crystal; symmetry; system; method; remark; result
SiH₂S; Pmmn; -; r2SCAN+rVV10; -; "minimum Si–H interatomic distance 1.48 Å; minimum Si–S interatomic distance 2.14 Å"
Sr4SnP; P4/mmm; -; PBEsol; -; "elastic modulus C33 69.72 GPa; elastic modulus C44 11.66 GPa; Drude plasma energy ħω_p averaged over directions 2.201 eV; ω_p (basal plane) 2.076 eV; c-axis Drude plasma frequency 2.433 eV; ⟨ρλ⟩ (orientational average) 38.16 10⁻¹⁶ Ω m²"
Pt₂Te; P6₃/mmc; -; r2SCAN; -; electron-phonon resistivity at 300 K 15 μΩ cm
SnS₂; Fd3̄m; v(Sn) center, under the most favorable growth conditions for the defect; r2SCAN with HSE06 band edges; -; "formation energy at the VBM for charge state +4 -0.30 eV; formation energy at the VBM for charge state +3 0.07 eV; formation energy at the VBM for charge state +2 0.11 eV; formation energy at the VBM for charge state +1 1.16 eV; formation energy at the VBM for charge state 0 2.24 eV; formation energy at the VBM for charge state -1 4.60 eV"
Ca₂CrF₈; P1̄; -; r2SCAN+U; -; "energy above the convex hull 0.0 meV per atom; crystallographic density D_x 3.31 g/cm^3"
Tm₅Ir₄Si₁₀; P4/mbm; -; r2SCAN; -; crystallographic density D_x 9.54 g/cm^3
MnBPO; Pmc2₁; -; r2SCAN; -; crystallographic density D_x 3.75 g/cm^3
Ag2PbFeF8; P2/m; -; r2SCAN+U; -; "b-axis electron effective mass 1.5 m_e; effective electron mass along c* 9.8 m_e; effective mass of electrons along the crystallographic a axis 18 m_e"
Cu₈AgAu; P2/m; -; PET-OMat-S (machine-learned potential); -; ΔH_f 0.1 eV atom⁻¹
C₈H₅FeNO₂S; P2₁/m; -; r2SCAN+rVV10; -; "minimum H–C interatomic distance 1.08 Å; minimum C–O interatomic distance 1.14 Å; minimum N–C interatomic distance 1.17 Å; minimum C–S interatomic distance 1.62 Å; minimum Fe–C interatomic distance 1.76 Å"
4H-SiC; -; Nᵢ–Nᵢ center; HSE06; N_i can rearrange into a lower defect; "pairing energy (energy cost of separating the pair) for Nᵢ[0] + Nᵢ[0] -> (Nᵢ-Nᵢ)[0] 2.42 eV; pairing energy (energy cost of separating the pair) for Nᵢ[-1] + Nᵢ[-1] -> (Nᵢ-Nᵢ)[-2] 0.96 eV"
ZrZnGe; Pnma; -; r2SCAN; -; "zirconium 4d density of states at the Fermi energy per eV per zirconium atom 0.31; zinc 3d density of states at the Fermi energy per eV per zinc atom 0.005; germanium 4s density of states at the Fermi energy per eV per germanium atom 0.003; germanium 4p density of states at the Fermi energy per eV per germanium atom 0.040"
Mg3CdZn2O6; C222; neutral F interstitial, 24-atom cell; r2SCAN; -; displacement d_max of the most displaced host atom 0.189 Å
hexagonal La₂O₃; P3̄m1; N(O)–Hf(La) center; HSE06; "the host may rearrange around Hf_La–N_O(+6); Hf_La–N_O(+6) may not be converged; the host may rearrange around N_O(+7); N_O(+7) may not be converged"; pairing energy (energy cost of separating the pair) for Fermi level at the host's own trapped hole's level -0.14 eV
W₂Cr₃Fe; R3̄m; -; r2SCAN; -; "worst-axis ρ_0λ 16.2 ×10⁻¹⁶ Ω m²; degree of transport spin polarisation 8 %"
MgV₂O₆; C2/c; n-type carriers; r2SCAN+SOC; The electrons are so heavy that they may hop rather than move in bands, which the calculation assumes; "maximum S²σ/τ at room temperature 14 ×10¹⁰ W/(m K² s); maximum S²σ/τ at 600 K 17 ×10¹⁰ W/(m K² s); maximum S²σ/τ at 900 K 18 ×10¹⁰ W/(m K² s)"
Ca₆Zn₂N; Fm3̄m; -; r2SCAN; -; "wavelength at the reflectance minimum 410 nm; reflectance at the dip minimum 30 %"
TlBiSe₂; P4/mmm; (111) face; r2SCAN+rVV10; perhaps lowered by a distortion; surface energy γ 0.2 J/m²
Ni2WSe4; I-42m; at 300 K; r2SCAN+rVV10; -; "median speed of heat-carrying phonons along the highest-κ direction 1.2 km s⁻¹; median heat-carrier lifetime in the most thermally conductive direction 16 ps"
C₁₄H₁₃ClO₄; P1̄; -; r2SCAN+rVV10; -; "energy above the convex hull 219 meV per atom; cohesive energy per atom 5.00 eV atom⁻¹; crystallographic density D_x 1.53 g/cm^3"
YNi₂GeSb; I4mm; -; r2SCAN; -; mean density of states in a window of roughly ±0.2 eV centred on E_F 0.446 states/eV per atom
YHfTaB₆; P6mm; -; r2SCAN; -; ΔH_f -0.9 eV atom⁻¹
Y₄Se₇S; P1; -; r2SCAN+SOC; -; "energy separation of the spin-split valence bands 0.00 meV; valence-band spin-splitting strength α_v 0.23 eV Å; conduction-electron spin splitting 0.00 meV"
NbMoFeRu3ZnSn; P4/nmm; (201) surface; PBEsol; -; surface energy γ 2.4 J/m²